DFT results

We ran GAM on Ag2CuSbO4 (P1, #1) and found that its density of electronic states g(E) within roughly 0.2 eV on either side of the Fermi level is 0.241 states/eV per atom.

When SrYCuS3 (Cmcm, #63) is calculated with DFT (r2SCAN), the formation energy is -1.97 eV per atom.

We ran r2SCAN+DMFT at 600 K with a fixed double counting, paramagnetic on SrCa2LaLuFe2Nb2As2N6S (I4mm, #107) (double counting: fixed, bands: r2scan, kelvin: 600) and found that its DMFT gap in the paramagnetic phase is 0.0 eV, its largest PM-state long-lived site magnetic moment along one axis calculated with DMFT is 0.93 Bohr magnetons and its max. local √⟨m_z²⟩ (DMFT) is 2.06 Bohr magnetons.

We ran hybrid DFT (HSE06) on a selenium monovacancy (V_Se) in silicon(IV) selenide (SiSe2) (I4/mcm, #140) and found that its (0/-) thermodynamic transition level above the valence band edge is 2.50 eV and its (0/-) thermodynamic transition level below the conduction band edge is 0.00 eV.